tetragonal ScHfNi (space group P4/nmm) (cell parameters taken from YHfNi) was studied in PBEsol+DMFT, where its Sommerfeld coefficient γ equals 7.686 mJ/(mol K²).
Within PBEsol+DMFT, monoclinic Ir4Mn (space group C2/m) (at 8 gigapascals) is found to have a Sommerfeld coefficient γ of 29.620 mJ/(mol K²).